1. Ba₂FeP₂F (P-4m2, No. 115): r2SCAN mean atomic volume 25 Å3/atom